Calculated properties

CoNi7Si8 in P-1 by DFT-r2SCAN => E_form -0.47 eV/atom
cubic Cu₄ZnSn in No. 216 by SCAN (remark: doubtful: it includes the strain energy of another functional's geometry) => E_form 0.03 eV/atom
HgGe2SnSe4 in Cmmm by DFT-r2SCAN => E_form -0.18 eV/atom
trigonal ordered Fr₃TeSe₀.₅S₀.₅ in No. 143 by DFT-HSE06 (remark: doubtful: it includes the strain energy of another functional's geometry) => E_form -1.02 eV/atom
rhombohedral Ag₂SnSb in No. 160 by MS1 (remark: doubtful: it includes the strain energy of another functional's geometry) => E_form 0.05 eV/atom
orthorhombic HfOBr₂ in No. 71 by DFT-r2SCAN => E_form -2.27 eV/atom
tetragonal LaCu₄Al₂ in No. 139 by DFT-r2SCAN => E_form -0.32 eV/atom
monoclinic V₆O₁₃ in No. 12 by r2SCAN+U => E_form -2.40 eV/atom [expt.: formation enthalpy -1062 kcal/mol (298 K)]
rhombohedral Cs₂ScW₃O₁₂ in No. 166 by DFT-r2SCAN => E_form -2.45 eV/atom
monoclinic ZnSnP₄O₁₂ in No. 15 by DFT-r2SCAN => E_form -2.10 eV/atom
monoclinic Ag₂CdSnTe₃S in No. 8 by r2SCAN+rVV10 => E_form -0.26 eV/atom
tetragonal Ag₈Fe in No. 139 by SevenNet-l3i5 (machine-learned potential) (remark: not the ground state) => E_form 0.13 eV/atom
KMg4SbBi2 in P4/mmm by DFT-r2SCAN => E_form -0.51 eV/atom
hexagonal ordered WSe₁.₅Te₀.₅ in No. 187 by PET-OMAD-S+D3(BJ) (machine-learned potential) => E_form -0.42 eV/atom
MgMnCrS4 in C2/c by DFT-r2SCAN => E_form -1.15 eV/atom
Fe2Pt7 in P-62m by DFT-PBEsol => E_form -0.09 eV/atom